Computed values

r2SCAN+U+rVV10 run on Mn3GeCl8 (R-3m) finished: V_zz(Mn) = 1.05 ×10²¹ V/m², η of the EFG at Mn = 0.48, magnitude of C_Q(Mn) = 8.38 MHz, highest Mn NQR frequency = 2.41 MHz, V_zz(Ge) = 1.50 ×10²¹ V/m², η of the EFG at Ge = 0.00
PET-OMAD-S+D3(BJ) (machine-learned potential) run on Sb2STe2 (Cm) finished: min. optical phonon freq. at Γ (imag. as negative) = 21.16 cm⁻¹
r²SCAN run on intermetallic YSc2Zr2 (P4/mbm) finished: CIE L* = 80, CIELAB a* (+ red, − green) = 1, colour coordinate b* = -2, C*_ab = 2
RPA@r2SCAN run on gamma-MoC (P-6m2) finished: E_form = -0.18 eV/atom [measured: formation enthalpy = -8.4 kJ/mol, or -0.0435 eV/atom (simple hexagonal, 298 K)]
GGA-PBEsol run on Pb2Sn2S3Se (Pm) finished: average nearest-neighbor distance around Pb (CN = 6) = 2.973 angstrom
r²SCAN run on zinc-blende germanium carbide (F-43m) finished: E_form = 0.39 eV/atom
rSCAN run on CaLaAgS3 (calcium lanthanum silver sulfide) (P2_1/m) (remark: doubtful: it includes the strain energy of another functional's geometry) finished: E_form = -1.86 eV/atom
HSE run on CuBS2 (I-42d), B on S's site (remark: further charges may be stable) finished: (-/0) defect level above the top of the valence band = 0.97 eV, (-/0) defect level below the bottom of the conduction band = 1.79 eV, (3-/-) defect level above the top of the valence band = 2.46 eV, (3-/-) defect level below the bottom of the conduction band = 0.31 eV
r²SCAN run on Er2P3N7 (P-421m) finished: effective mass of conduction electrons within the a–b plane = 0.55 m0, electron effective mass m_e* along the c direction = 1.2 m0
r²SCAN run on intermetallic Fe5Pt (P4/mmm) finished: ρλ product along the least favorable axis = 12.9 ×10⁻¹⁶ Ω m², current spin polarisation P = 71 %
r2SCAN+rVV10 run on CuSb2Xe4F20 (I-4) finished: rms vibrational amplitude of copper in the c direction at 298 K = 0.111 angstrom, r.m.s. amplitude of thermal vibration of Cu transverse to the c-axis at T = 298 K = 0.142 angstrom, rms vibrational amplitude of antimony in the c direction at 298 K = 0.132 angstrom, r.m.s. amplitude of thermal vibration of Sb transverse to the c-axis at T = 298 K = 0.176 angstrom, rms vibrational amplitude of xenon in the c direction at 298 K = 0.154 angstrom, r.m.s. amplitude of thermal vibration of Xe transverse to the c-axis at T = 298 K = 0.148 angstrom
r²SCAN run on intermetallic Ca4AgSn3 (P4/mmm) finished: density of states at the Fermi level with spin-orbit coupling = 0.31 per eV per atom
HSE run on InAl3P2SbAs (Cm), biaxial ε_∥ = -2%, (100) plane finished: computed band-gap energy = 1.49 eV
r²SCAN run on intermetallic CaMgPt2Al (I-4m2) finished: real part of the dielectric function at 633 nm = -6.8, ε″(633 nm) = 11
r²SCAN run on LaSc3Au2 (Pmc21) finished: La-5d N(E_F) per eV per La atom = 1.00, La-4f N(E_F) per eV per La atom = 0.12, Sc-3d N(E_F) per eV per Sc atom = 0.90, Au-5d N(E_F) per eV per Au atom = 0.072
r²SCAN run on Nb6O13 (niobium oxide) (C2/m) finished: average volume per atom = 13.7 Å^3/atom